Calculated properties

Crystal & Symmetry & System & Method & Remark & Result \\
\hline
Pd$_{7}$Si$_{2}$Sn & I4/mmm, #139 & - & r2SCAN & - & bulk modulus B$_{0}$ 172 GPa \\
BaCa4Au5 & P4/mmm & - & r2SCAN & - & bulk modulus B$_{0}$ 51 GPa \\
TlAlGeS3 & P21/m & self-trapped electron & r2SCAN & no self-trapped carrier was found & polaron self-trapping energy 0.00 eV \\
As$_{4}$HfSc$_{2}$Ti & P2/m, #10 & - & r2SCAN & - & net spin moment 0.00 μB per atom \\
CoO$_{5}$Te$_{2}$ & Pnma, #62 & - & r²SCAN+U & - & spacing between the uppermost valence band and the next one of like spin 0.00 eV \\
Cs$_{2}$Li$_{2}$O$_{4}$Si & P$\bar{1}$, #2 & - & r²SCAN shifted to the HSE06 gap & - & direct-transition absorption onset at α = 1 × 10⁴ cm⁻¹ 6.10 eV; calculated onset–gap separation (E$_{onset}$ − E$_{gap}$) 0.56 eV; direct-transition absorption onset at α = 10 × 10⁴ cm⁻¹ 6.62 eV; direct optical absorption coefficient α at λ = 589 nm 0.00 per μm; photovoltaic efficiency limit of a 0.5 μm film from direct optical transitions 0.0 % \\
AlLaO$_{4}$Sr & I4mm, #107 & - & WC & - & cell volume per atom 12.6 Å^3/atom \\
Zr3Pd4SbPAs2 & Fmm2 & - & r2SCAN & - & formation enthalpy -0.81 eV atom⁻¹ \\
Mg$_{2}$Pd$_{3}$Sn$_{2}$ & R3m, #160 & neutral Mg antisite on the Pd site (MgPd) (site 1 of 3), 28-atom cell, from the pure elements & HSE06 & doubtful: it includes the strain energy of another functional's geometry & formation energy E$_{f}$ 2.25 eV \\
C$_{3}$Sc$_{2}$Ta$_{4}$Zn$_{3}$ & C2/c, #15 & - & r2SCAN & - & scandium 3d density of states at the Fermi energy per eV per scandium atom 0.56; tantalum 5d density of states at the Fermi energy per eV per tantalum atom 0.65; zinc 3d density of states at the Fermi energy per eV per zinc atom 0.018; carbon 2p density of states at the Fermi energy per eV per carbon atom 0.10 \\
Fe$_{2}$GeIn$_{2}$O$_{10}$PTh$_{4}$ & P4mm, #99 & - & r²SCANh & the magnetic order is undecided & max. atomic moment 3.01 μB; net magnetization 0.00 T; energy of the lowest non-ferromagnetic order relative to the ferromagnetic state -186 meV per magnetic atom \\
HgMgP$_{4}$Si$_{2}$ & I$\bar{4}$, #82 & Hg-site Li (LiHg), in the growth that favours it most & r²SCAN with HSE06 band edges & - & defect formation enthalpy with the Fermi energy at midgap 0.30 eV \\
AgGeIO$_{6}$ & P$\bar{3}$1c, #163 & - & r2SCAN & - & average atomic basin volume of silver from Bader analysis 18.8 Å3; average atomic basin volume of germanium from Bader analysis 6.2 Å3; average atomic basin volume of iodine from Bader analysis 8.8 Å3; average atomic basin volume of oxygen from Bader analysis 13.7 Å3 \\
HgPb$_{2}$SeTe$_{2}$ & I4/mmm, #139 & - & PET-OMat-S (machine-learned potential) & without LO-TO splitting & highest-frequency Γ mode without LO–TO splitting 162 cm-1 \\
rhombohedral CoF$_{6}$Zr & R$\bar{3}$, #148 & - & r²SCAN+U & - & AFM ordering temperature (T$_{N}$) 2.7 K; mean-field estimate of the ordering temperature 3.5 K; Weiss temperature -4.5 K; spin-wave bandwidth 0.69 meV; maximum spin-wave velocity 0.47 km s⁻¹ \\
TiP2S8 & P-4n2 & - & r²SCAN+rVV10 shifted to the HSE06 gap & - & calculated onset–gap separation (E$_{onset}$ − E$_{gap}$) 0.19 eV; direct-transition absorption onset at α = 10 × 10⁴ cm⁻¹ 3.21 eV; direct optical absorption coefficient α at λ = 589 nm 0.096 per μm; photovoltaic efficiency limit of a 0.5 μm film from direct optical transitions 16.6 % \\
Be$_{2}$Ni & I4/mmm, #139 & - & r2SCAN & - & crystallographic density D$_{x}$ 5.01 g/cc; energy relative to competing phases 33 meV per atom; crystal binding energy relative to isolated atoms 4.40 eV atom⁻¹; N(E$_{F}$) 0.29 per eV per atom \\
BeBiF$_{5}$ & C2/c, #15 & - & r2SCAN & - & electron effective mass 0.82 m_e \\
interface between VP$_{4}$ and 3C-SiC(001) & - & - & r²SCAN with HSE06 band edges & this method failed its lab check & E$_{c}$ − E$_{F}$ at the interface 0.07 eV; E$_{F}$ − E$_{v}$ at the interface 2.16 eV \\
AgAlCl$_{4}$ & I$\bar{4}$, #82 & - & r²SCAN+rVV10 & - & per-atom electron population of the occupied Ag(4d) states 9.9; centroid of the occupied Ag 4d PDOS (E$_{VBM}$ = 0) -1.25 eV; per-atom electron population of the occupied Al(3p) states 1.5; per-atom electron population of the occupied Cl(3p) states 5.5; centroid of the occupied Cl 3p PDOS (E$_{VBM}$ = 0) -2.36 eV \\
MnRu$_{3}$Y$_{2}$ & P6$_{3}$/mmc, #194 & - & r2SCAN & - & width of the photon-energy range with hyperbolic dispersion 0.00 eV; mean ε2 over 800–2500 nm (interband only, no Drude term) 55 \\
Ge(111) (Fd$\bar{3}$m)/Si(111) (Fd$\bar{3}$m) interface & - & - & r²SCAN+rVV10 & - & minimum atom–atom distance between film and substrate 2.39 Å \\
AsBiS$_{3}$ & Pnma, #62 & - & HSE06 & - & calculated energy gap 1.54 eV \\
As$_{4}$Be$_{2}$GeSn & I$\bar{4}$, #82 & - & r2SCAN & - & ordinary index of refraction n$_{o}$ (E ⊥ c) 3.394; refractive index n$_{c}$ (E ∥ c) 3.329 \\